- CuAlSnS4 (space group P4122), (110) surface: r²SCAN+rVV10 surface ionization energy 5.5 eV
- AsAuK2 (space group Cmcm, orthorhombic), (100) slab: r²SCAN surface ionization energy 1.8 eV
- Cu2Al2TeS3 (space group C2), (11-1) surface, ending in CuAlTeS over Al, from the bulk band edges: r²SCAN surface ionization energy 5.4 eV
- SrCu2(BO3)2 (strontium copper borate) (space group I-42m, tetragonal), (001) slab, a half-occupied layer of Sr termination above CuO, from the bulk band edges: HSE surface ionization energy 4.3 eV
- Pb2SSe (space group R-3m, rhombohedral), (10-14) slab: r²SCAN+rVV10 surface ionization energy 4.5 eV
- CaMgTe2 (space group R-3m, rhombohedral), (10-14) slab: r²SCAN surface ionization energy 5.0 eV
- chalcopyrite BeGeP2, (110) slab: r²SCAN+rVV10 surface ionization energy 5.6 eV
- GaNOZn (space group Pca2_1, orthorhombic), (010) slab, ZnO termination above GaN, from the bulk band edges: HSE surface ionization energy 6.2 eV
- huntite-type yttrium gallium borate, (11-23) slab, O termination above 2 O and B, from the bulk band edges: HSE surface ionization energy 8.3 eV
- minrecordite (C2CaO6Zn), (01-12) slab, a half-occupied layer of O termination above C, O, a half-occupied layer of O and CaZn, from the bulk band edges: r²SCAN surface ionization energy 7.4 eV
- Ag2VO2(PO4) (SVPO) (space group C2/m, monoclinic), (20-1) slab, Ag2O termination above 3 O, from the bulk band edges: r²SCAN surface ionization energy 6.7 eV
- Ca5Se4Te (space group I4/m, tetragonal), (310) slab, Ca termination above Ca3TeSe4, from the bulk band edges: r²SCAN+rVV10 surface ionization energy 4.9 eV
- K2Sn(NH2)6 (space group R-3), (10-11) surface, ending in H over NH2, from the bulk band edges: HSE surface ionization energy 5.2 eV
- Hf2Mo2SiO12 (space group Pbcn), (100) surface: r²SCAN surface ionization energy 7.9 eV
- Ba2Si (dibarium silicide) (space group Pnma, orthorhombic), (001) slab, t_film = 10.0 Å: optB88-vdW surface ionization energy 2.2 eV
- Au3TaTe4 (space group P-43m, cubic), (100) slab: r²SCAN+rVV10 surface ionization energy 4.5 eV